DFT results

At the DFT-r2SCAN level, a neutral S vacancy defect (VS) (next to 2 Mo and 1 W) in a sheet of ZrWMoS6 (supercell size: 27 atoms) shows a thickness d from the bottommost to the topmost atom of 3.296 Å, a mean radial shift ⟨Δr⟩ of the defect's first neighbours (negative if inward) of -0.028 Å and a greatest distance moved by any host atom of 0.127 Å.

At the DFT-r2SCAN level, half-Heusler HfPdSn shows a ΔE_hull of 0.0 meV atom⁻¹, a cohesive energy of the solid of 5.35 eV atom⁻¹, a crystallographic density Dx of 10.6 g cm⁻³ and a formation energy with SOC of -0.772 eV atom⁻¹.

According to r2SCAN + SOC, Ba4TeSe3 (Pmmm) has a Seebeck coefficient Sa of the undoped material at 900 K of -529 uV/K, a Seebeck coefficient Sb of the undoped material at 900 K of -348 uV/K and an intrinsic Seebeck coefficient along the c axis at 900 K of -666 uV/K.

According to DFT-r2SCAN, ordered GeSe0.2S0.8 (C2/m) has a mean atoms-in-molecules (AIM) charge on Ge of 0.85 e, a mean atoms-in-molecules (AIM) charge on Se of -0.73 e and a mean atoms-in-molecules (AIM) charge on S of -0.89 e.

At the DFT-r2SCAN level, Y3Cu5 (P-62m) shows a magnetic moment per atom of 0.0 μB/atom.

At the DFT-r2SCAN level, TiFe6Al5 (C2/m) shows a ρλ along the worst axis of 41.8 ×10⁻¹⁶ Ω m².

According to r2SCAN+rVV10, hexagonal molybdenum(IV) telluride (evaluated at temperature T = 600 K) has a phonon frequency at which cumulative κ_lat reaches 50% of the total of 55 cm⁻¹ and a phonon frequency at which cumulative κ_lat reaches 90% of the total of 92 cm⁻¹.

According to DFT-r2SCAN, Ti5FeIr4 (P4/mmm) has a bulk modulus B of 211 GPa.

According to DFT-PBEsol, CdGd3O (R-3m) has a transverse elastic wave velocity in the polycrystal of 2.283 km s⁻¹ and an elastic-constant Debye temperature TD of 270.4 K.

At the DFT-r2SCAN level, LiMnSb (P4/nmm) shows a valence-band hole effective mass within the ab plane of 0.56 m_e and a c-axis hole effective mass of 3.2 m_e.

At the DFT-r2SCAN level, SrScAg2 (P4/mmm) shows a bare intraband plasma frequency ħω_p of 4.55 eV, a lowest unscreened intraband plasma energy over electric-field directions of 3.95 eV, a lowest plasmon energy ħω_pl of 10.38 eV, a localized surface plasmon resonance quality factor −ε1/ε2 at 633 nm of 0.11, a solar absorptance at zero transmittance of 41 % and a daylight transmittance of a 10 nm film of 41 %.

According to r2SCAN+D4, C4Br2F6Te (C2/c) (remark: without LO-TO splitting) has a highest optical phonon frequency at Γ of 1771 cm⁻¹.

At the DFT-r2SCAN level, Ag3O (P21/m) shows a D(EF) of 0.13 per eV per atom.

At the r2SCAN+rVV10 level, ZrAt2Br (Cmcm) shows a principal component of the electric field gradient at the zirconium site of -10.7 ×10²¹ V/m², a (Vxx − Vyy)/Vzz at the Zr site of 0.30, an absolute value of the nuclear quadrupole coupling constant of zirconium of 45.7 MHz, a highest-frequency Zr NQR line of 13.5 MHz, a principal component of the electric field gradient at the astatine site of 43.6 ×10²¹ V/m² and a (Vxx − Vyy)/Vzz at the At site of 0.88.

At the r2SCAN+rVV10 level, PuTe (Pm-3m) shows a bare intraband plasma frequency ħω_p of 2.03 eV, a lowest plasmon energy ħω_pl of 14.98 eV, a solar absorptance at zero transmittance of 65 %, a daylight transmittance of a 10 nm film of 49 % and a mean interband ε″ (800–2500 nm) of 13.

At the DFT-HSE06 level, In on the Sn site (InSn) (8-fold site) in Rh5Sn3 (Cmmm) (1 out of 12) shows a density of states within about 0.4 eV of the Fermi energy of 0.366 states/eV per atom.

According to DFT-HSE06, Cs2CuNi3F12 (R-3m) has a max abs(m) in Ni atomic spheres of 1.51 μB and a max abs(m) in Cu atomic spheres of 1.26 μB.

At the r2SCAN+rVV10 level, La6SeCl8 (R-3) shows an E_form of -2.3 eV atom⁻¹.

At the DFT-r2SCAN level, Ta6ReTc (I4/mmm) shows an E_form of -0.3 eV atom⁻¹.

According to DFT-r2SCAN, ZrNiIrZn (I-4m2) has a Re(ε) at 633 nm of -0.38 and an imaginary part of the relative permittivity at 633 nm of 22.

At the Ziman's formula (on r2SCAN's electron-phonon coupling, with PBEsol's spin-orbit correction) level, ScHf2N3 (P-3m1) (spin-orbit: if heavy) shows a d ln ρe-ph/dT at T = 300 K (r2SCAN, SOC-corrected where applicable) of 0.436 % per K.

According to DFT-r2SCAN, Sc4NiRh2Ag (R-3m) has a compression modulus of 123 GPa.

At the rSCAN level, Li2CuBiS4 (Pc) (remark: doubtful: it includes the strain energy of another functional's geometry) shows an E_form of -0.7 eV atom⁻¹.

At the DFT-r2SCAN level, Ni5Pt2 (C2/m) shows a second-order elastic constant C11 of 340 GPa, a second-order elastic constant C12 of 181 GPa, a second-order elastic constant C13 of 141 GPa, a second-order elastic constant C22 of 316 GPa, a second-order elastic constant C23 of 186 GPa and a second-order elastic constant C33 of 348 GPa.